Computed values

* LaSiO (space group #166): MS1 unit cell volume (hexagonal axes, 18 atoms) 362.6 Å³, volume per atom 20.14 Å³
* Pb3SnS3Se (space group #160): DFT (r2SCAN) unit cell volume (hexagonal axes, Z = 3) 643.4 Å³, volume per atom 26.81 Å³
* SrO2 (space group Pa-3): DFT (r2SCAN) unit cell volume (12 atoms) 191.7 Å³
* Au2ZnAl (space group #99): DFT (r2SCAN) unit cell volume (4 atoms) 65.60 Å³, volume per atom 16.40 Å³
* Ga5P2As3 (space group #44): DFT (PBEsol) unit cell volume 431.8 Å³, number of formula units Z 2
* Pd2AgS4 (space group P2/m): DFT (r2SCAN) unit cell volume (14 atoms) 270.3 Å³
* La5RuPb3 (space group #193): DFT (r2SCAN) unit cell volume (Z = 2) 586.1 Å³
* MnSb2F12 (space group P-1): r²SCAN+rVV10 unit cell volume (15 atoms) 196.1 Å³
* HgTiNSb (space group #156): PET-MAD-S 1.6 (machine-learned potential) (remark: doubtful: it relaxed to a cell whose proportions differ from the given one's by over 8%) unit cell volume (Z = 1) 92.84 Å³
* SiTeO5 (space group #15): DFT (r2SCAN) unit cell volume 348.0 Å³, number of atoms in the cell 28
* ZrAuIn (space group #194): PET-OMAD-S (machine-learned potential) unit cell volume 119.2 Å³, number of formula units Z 2
* PdAg4Cd2Zn (space group #166): BLYP unit cell volume (hexagonal axes, Z = 3) 460.1 Å³
* Sm2FeGe4 (space group Amm2): DFT (r2SCAN) unit cell volume (Z = 2) 286.4 Å³, volume per atom 20.46 Å³
* Y5AlN6 (space group P31m): PET-OMAD-S (machine-learned potential) unit cell volume 188.6 Å³, number of atoms in the cell 12
* α-cesium monoantimonide: DFT (r2SCAN) unit cell volume (16 atoms) 773.3 Å³
* SrMn2P2 (space group #164): SevenNet-l3i5 (machine-learned potential) unit cell volume 91.78 Å³, number of formula units Z 1
* WMo3S4Se4 (space group #6): GFN1-xTB (tight binding) (remark: doubtful: it relaxed to a cell whose proportions differ from the given one's by over 8%) unit cell volume 222.9 Å³, number of formula units Z 1
* MgP (space group #139): B1WC unit cell volume (Z = 4) 190.9 Å³
* TaO(PO4) (space group Cmcm): DFT (r2SCAN) unit cell volume (28 atoms) 415.5 Å³
* AuPd4In (space group #65): DFT (PBEsol) unit cell volume 188.1 Å³, number of formula units Z 2
* BaAs2P (space group C2/m): PET-OMAD-S (machine-learned potential) unit cell volume 417.0 Å³, number of atoms in the cell 16
* BaTiP2S8 (space group P-3): DFT (r2SCAN) unit cell volume 266.4 Å³, number of formula units Z 1
* Pd2AgZn (space group I4/mmm): DFT (r2SCAN) unit cell volume (Z = 2) 120.7 Å³
* Zn2Cd2S2SeTe (space group Fmm2): DFT (r2SCAN) unit cell volume (32 atoms) 810.8 Å³, volume per atom 25.34 Å³